Computed values

Q: What does r²SCAN give for KNaO in P4/nmm (temperature: 300, carriers: electrons, doping: 19)?
A: The AMSET peak σS² along the most favourable axis divided by σS² along the least favourable axis at equal n-type doping and 300 K is 1.0, the peak dimensionless figure of merit for electron carriers at room temperature with an assumed phonon thermal conductivity κph is 0.07, the electron deformation potential is 4.2 eV, the high-frequency dielectric constant used as input to AMSET is 2.9 and the ε_static as supplied to AMSET is 11.4.